Computed values

Hf2PdTe3Se3 (R3) by MS-PBEl -> theoretical direct band gap 0.648 eV
NaMg2AlTe4 (I-42m), at 1.5 GPa by MVS -> theoretical direct band gap 3.132 eV
C20H10N4O2 (P-1), at 1 GPa by HSE06+D3(BJ) -> theoretical direct band gap 1.797 eV, hole effective mass (harmonic mean over directions) 2.668 m_e
Y2C3N6 (C2/m), -1.2% biaxial strain in the (001) plane by LC-ωPBE -> theoretical direct band gap 8.932 eV, strain energy per atom 2.071 meV/atom, average in-plane stress (σxx + σyy)/2 (tensile > 0) -2.230 GPa
LiCa2AsO (P4/mmm) by LDA -> theoretical direct band gap 0.312 eV
Sn3S5Se (R3) by GW (G0W0@r2SCAN) -> theoretical direct band gap 2.437 eV
CdY4Se7 (Cm), on the lattice of MgY4Se7 by LDA -> theoretical direct band gap 1.020 eV
4H-Ge by HSE06 -> theoretical direct band gap 0.535 eV
half-Heusler ZrPtSn by HSE06 -> theoretical direct band gap 2.181 eV
Al3GaSe6 (Cm), +3% biaxial strain in the (001) plane, other dimensions held by PBEsol -> theoretical direct band gap 1.998 eV
Mg2ZrO4 (Pbam), on the lattice of Mg2TiO4 by BLYP -> theoretical direct band gap 3.723 eV
K3MoO3F3 (R3) by HSE06 -> theoretical direct band gap 5.604 eV
ordered Be3Cd0.5Hg0.5Se4 (F-43m) by HSE06 -> theoretical direct band gap 2.837 eV, optical transition energy (median) 7.054 eV
TiSe2Cl2 (P-1), on the lattice of ZrSe2Cl2 by HSE06+D3 -> theoretical direct band gap 1.883 eV
InS (I4/mmm) by PBEsol (remark: doubtful: the gap is so narrow that the bands may be crossed or inverted) -> theoretical direct band gap 1.058 eV [observed: InS (β, orthorhombic): smallest direct gap = 2.58 eV]
Na2LiSbS4 (I-4) by PBEsol -> theoretical direct band gap 2.120 eV